First-principles data

Task: estimate the DFT-r2SCAN result for La2Zn3Sn3 [No. 47].
Answer: second-order elastic constant C44 25.2 GPa, second-order elastic constant C55 35.1 GPa and second-order elastic constant C66 36.4 GPa

Task: estimate the DFT-r2SCAN result for Sr2NiZn2 [No. 12].
Answer: second-order elastic constant C44 15.4 GPa, second-order elastic constant C55 13.6 GPa, second-order elastic constant C66 15.2 GPa, second-order elastic constant C15 -5.0 GPa, second-order elastic constant C25 -3.7 GPa and second-order elastic constant C35 -5.8 GPa

Q: What does DFT-r2SCAN give for MgCuAl [No. 38]?
A: The average QTAIM charge of Mg is 1.57 e, the average QTAIM charge of Cu is -1.61 e and the average QTAIM charge of Al is 0.04 e.

Q: What does PBEsol+DMFT at 600 K with a fixed double counting give for LuNiGa [No. 62]?
A: The smaller of the magnetic-ion shares of the valence and conduction band edge states in DMFT, taken as 0 when no gap exists or a wide band sets it is 0.00 %.

Task: estimate the DFT-r2SCAN result for SrRh(PO4)2 [No. 12].
Answer: spacing between the uppermost valence band and the next one of like spin 0.17 eV

Q: What does DFT-HSE06 give for wolframite-type NiMoO4 [P2/c] (+2.4% uniaxial strain along [100]) (remark: not the ground state)?
A: The unit-cell edge length a is 4.714 Å, the length of lattice vector b is 5.637 Å, the c lattice constant is 4.822 Å, the crystal density is 5.666 g cm⁻³, the average nearest-neighbor distance ⟨d_NN⟩ is 1.851 Å and the shortest O–neighbor distance in the first coordination shell is 1.772 Å.

Task: estimate the DFT-r2SCAN result for BiSbO4 [I41/amd].
Answer: bulk modulus B_0 121 GPa

Q: What does DFT-r2SCAN give for Li2HgBr4 [No. 121] (P = 0.5 GPa)?
A: The lowest q = 0 optical phonon frequency ν_opt (minus sign if imaginary) is 43.98 cm⁻¹, the direction-averaged optical dielectric constant is 3.396, the n_∞ (orientational average) is 1.843 and the birefringence (n_e − n_o) is 0.004.

Q: What does r2SCAN with HSE06 band edges give for interstitial Ni in rhombohedral BaTiO3 (remark: further charges may be stable)?
A: The transition level ε(0/+) measured from the VBM is 3.82 eV.

Task: estimate the DFT-r2SCAN result for YRh6Ge3Si [P-6m2].
Answer: theoretical E_gap 0.00 eV

Task: estimate the DFT-r2SCAN result for Co3Zn10 [No. 42].
Answer: average Bader volume per Co atom 12.1 Å3 and average Bader volume per Zn atom 13.5 Å3

Task: estimate the r2SCAN + SOC result for stannite-type CuZn2InSe4.
Answer: Δ_SO 0.15 eV, magnitude of the valence-band spin splitting 1 meV, valence-band spin-splitting coefficient α 0.12 eV Å and conduction band spin-splitting energy 0.00 meV

Task: estimate the DFT-r2SCAN result for Ho2NiSn6 [No. 65].
Answer: principal EFG component V_zz at the Ni site -2.39 ×10²¹ V/m², η of the EFG at Ni 0.04, magnitude of the Ni quadrupole coupling constant 9.35 MHz and highest nuclear quadrupole resonance frequency of nickel 4.68 MHz

Task: estimate the PET-OMAD-S (machine-learned potential) result for SrMg2AsSb [No. 156].
Answer: ΔE_f -0.85 eV/atom

Q: What does DFT-HSE06 give for LaTaN2O [Fmmm] (+1.5% biaxial strain in the (100) plane)?
A: The longest center-to-vertex distance in the O coordination polyhedron is 2.018 Å and the strain component in the direction normal to (100) is -0.828 %.

Task: estimate the HSE06 + SOC result for valence-band holes in BaZn(SeO4)2 [No. 148].
Answer: maximum PF/τ at room temperature 22 ×10¹⁰ W/(m K² s), maximum PF/τ at 600 K 25 ×10¹⁰ W/(m K² s) and maximum PF/τ at 900 K 24 ×10¹⁰ W/(m K² s)

Q: What does r2SCAN+rVV10 give for Na2CdPuSe4 [P2/m]?
A: The theoretical lowest direct bandgap is 0.57 eV and the theoretical E_g (with SOC) is 0.54 eV.

Task: estimate the DFT-r2SCAN result for Ti3NbAu2C2 [No. 156].
Answer: bulk modulus B_0 179 GPa

Task: estimate the DD-r2SCANH result for BeMg2Te3 [No. 36].
Answer: theoretical E_gap 3.96 eV

Q: What does r2SCAN+rVV10 give for C13H14O3S2 [No. 4]?
A: The ΔE_f is -0.19 eV/atom.

Task: estimate the r2SCAN, from the Fermi surface result for AuGe [No. 51].
Answer: mean plasma energy ħω_p 3.50 eV

Task: estimate the r2SCAN's bands fitted to HSE06's (with spin-orbit coupling) result for 2H-SnS2 [No. 164].
Answer: electronic band gap used (HSE06 hybrid functional, spin-orbit effects included) 2.19 eV

Task: estimate the WC result for Ba2CaGaO [No. 123] (remark: doubtful: the cell and its end members may not have kept one structure).
Answer: formation energy referenced to the Pm-3m phases of Ca3GaO and Ba3GaO 4.297 meV atom⁻¹

Task: estimate the r2SCAN+rVV10 result for Nd4GeS3 [No. 139].
Answer: bulk modulus B_0 85 GPa